Calculated properties

We ran r2SCAN meta-GGA on copper chromium sulfide (CuCr$_{5}$S$_{8}$) [F-43m, #216] (remark: has imaginary modes; without LO-TO splitting) and found that its ω$_{max}$(Γ) is 377 cm⁻¹.
When a NiAs-type BeTe(11-20) slab [P6$_{3}$/mmc, #194] is calculated with r2SCAN meta-GGA, the work function Φ is 5.89 eV.
We ran r2SCAN meta-GGA on Sc$_{2}$Na$_{3}$SbS$_{6}$ [C2/m, #12] and found that its r²SCAN bandgap excluding SOC is 2.00 eV.
We ran r2SCAN meta-GGA on intermetallic LaMg$_{6}$Ag$_{4}$ [P-6m2, #187] and found that its shear elastic modulus is 20.3 GPa, its E is 54.5 GPa, its Poisson ratio is 0.34, its theoretical density is 5.00 g/cm^3, its K is 56.4 GPa and its universal anisotropic index is 0.54.
When calcium lanthanum ruthenium phosphide (CaLa$_{2}$Ru$_{6}$P$_{6}$) [Immm, #71] is calculated with r2SCAN meta-GGA, the real part of the dielectric function at 633 nm is 5.4 and the ε″(633 nm) is 15.
We ran r2SCAN meta-GGA on CaLaC [C2/m] and found that its relative change in magnetic moment per unit volumetric strain, (dM/M)/(dV/V) is -0.26 and its K is 23.2 GPa.
When interstitial H in SbO2F [Cc] is calculated with DD-RSH-CAM (remark: further charges may be stable), the (+/0) level relative to the valence band maximum is 4.89 eV and the (+/0) level's depth below the conduction band minimum is 0.05 eV.
We ran r2SCAN meta-GGA on ZrCuAl [P-62m] and found that its DOS at E$_{F}$ is 0.36 per eV per atom.
We ran r2SCAN meta-GGA on intermetallic MgRhPt$_{3}$ [Cmcm, #63] and found that its unscreened Drude plasma frequency ħω_p is 4.21 eV, its smallest eigenvalue of the unscreened plasma frequency tensor is 2.84 eV, its plasmonic FOM (−Re ε/Im ε) at 633 nm is 0.41, its solar absorptance of an opaque sample is 30 %, its daylight transmittance of a 10 nm film is 15 % and its bandwidth of hyperbolic dispersion is 0.00 eV.
When La$_{2}$GeS [I4$_{1}$/amd, #141] is calculated with r2SCAN+rVV10, the elastic constant C$_{11}$ is 160 GPa, the elastic constant C$_{12}$ is 25.4 GPa, the elastic constant C$_{13}$ is 22.4 GPa, the elastic constant C$_{33}$ is 162 GPa, the elastic constant C$_{44}$ is 28.0 GPa and the elastic constant C$_{66}$ is 31.8 GPa.
When Ba2Be2UO6 [R-3m] is calculated with r2SCAN+U, the electric field gradient V$_{zz}$ at Ba is 12.0 ×10²¹ V/m², the (V$_{xx}$ − V$_{yy}$)/V$_{zz}$ at the Ba site is 0.00, the magnitude of the Ba quadrupole coupling constant is 68.3 MHz, the highest Ba NQR frequency is 34.1 MHz, the electric field gradient V$_{zz}$ at Be is 1.22 ×10²¹ V/m² and the (V$_{xx}$ − V$_{yy}$)/V$_{zz}$ at the Be site is 0.00.
When magnesium indium fluoride (MgIn$_{2}$F$_{8}$) [C2/m, #12] is calculated with r2SCAN shifted to the HSE06 gap, the photon energy at which the direct absorption coefficient reaches 1 μm⁻¹ is 6.50 eV, the calculated absorption onset energy minus bandgap is 0.08 eV, the photon energy at which the direct absorption coefficient reaches 10 μm⁻¹ is 7.50 eV, the coefficient of direct absorption for 589 nm light is 0.00 per μm and the ideal solar cell efficiency η (thickness L = 0.5 μm, direct absorption) is 0.0 %.
We ran HSE06 + spin-orbit coupling on the junction between GaP$_{1-x}$Sb$_{x}$ (x = 0.1875) and MgS$_{1-x}$Se$_{x}$ (x = 0.4375), (110) orientation, at the in-plane lattice constant of GaAs (remark: this method failed a lab check: barrier for electrons) and found that its conduction band offset ΔE$_{c}$ (positive if lower in the first layer) is 0.249 eV.
When ScZrP [P4/nmm] (on the lattice of ScTiP) is calculated with HSEsol+SOC, the calculated energy gap is 0.00 eV.
When lanthanum palladium antimonide (LaPdSb$_{3}$) [Pbcm, #57] is calculated with r2SCAN+rVV10, the Drude plasma energy ħΩ_p is 3.11 eV, the root-mean-square Fermi velocity is 6.73 ×10⁵ m/s, the bulk resistivity × electron mean free path is 38.1 ×10⁻¹⁶ Ω m², the minimum plasma frequency is 0.86 eV, the largest principal value of ω$_{p}$ is 3.84 eV and the ρλ product along the best axis is 24.6 ×10⁻¹⁶ Ω m².
We ran HSE12s+SOC on palladium zinc nitride (PdZn$_{3}$N) [Pm-3m, #221] (on the lattice of PdCu3N) and found that its calculated energy gap is 0.00 eV.
We ran SCAN on vanadium niobium oxide (VNbO$_{4}$) [P2$_{1}$/m, #11] and found that its calculated energy gap is 0.16 eV.
We ran DD-r2SCANH on the Bi$_{\mathrm{P}}$ defect in potassium gold phosphide (K$_{2}$AuP) [Cmcm, #63] (1 in 8) and found that its calculated largest gap near E$_{F}$ is 1.843 eV and its calculated gap between the highest occupied and lowest unoccupied levels is 1.843 eV.
When Cr$_{2}$Ta$_{4}$C$_{3}$As$_{3}$ [C2/c, #15] is calculated with r2SCAN meta-GGA, the magnetic moment is 0.38 μB/atom.
We ran r2SCAN meta-GGA on NbAlB4 [P6/mmm] and found that its bulk modulus B is 235 GPa.
We ran r2SCAN+U on Na2ZnNiF6 [P21/c] and found that its m$_{e}$*[010] is 2.5 m₀, its effective mass of electrons along the crystallographic a axis is 3.2 m₀ and its electron effective mass perpendicular to the ab plane is 12 m₀.
We ran r2SCAN meta-GGA on intermetallic ZrRh$_{4}$Zn$_{2}$Sn [P4/mmm, #123] and found that its zirconium 4d density of states at the Fermi energy per eV per zirconium atom is 0.16, its rhodium 4d density of states at the Fermi energy per eV per rhodium atom is 0.20, its zinc 3d density of states at the Fermi energy per eV per zinc atom is 0.004, its tin 5s density of states at the Fermi energy per eV per tin atom is 0.034 and its tin 5p density of states at the Fermi energy per eV per tin atom is 0.18.
We ran r2SCAN meta-GGA on CuInSnO4 [Imma] and found that its theoretical density is 6.571 g/cm^3, its average nearest-neighbor distance ⟨d$_{NN}$⟩ is 2.111 Å, its unit-cell edge length a is 6.327 Å, its unit-cell edge length b is 6.388 Å, its lattice parameter c is 9.031 Å and its ⟨d$_{NN}$⟩ (O site, 4-fold coordination) is 2.147 Å.
When trirutile WCr$_{2}$O$_{6}$ is calculated with r2SCAN+U, the energy above the ground-state hull is 0.0 meV atom⁻¹ and the theoretical density is 6.81 g/cm^3. Experiment gives it a density of 6680 kg/m³.